Na$_2$Tl$_3$GaBr$_6$ in C2/m, no. 12 by r2SCAN+rVV10 -> energy above hull 65 meV/atom, cohesive energy 2.90 eV/atom, density 5.35 g/cm³, formation energy with spin-orbit coupling -1.085 eV/atom
Ag$_5$Br$_4$F in R3m, no. 160 by r2SCAN+rVV10 -> electron mass (in the ab plane) 0.35 m_e, electron mass (along c) 0.26 m_e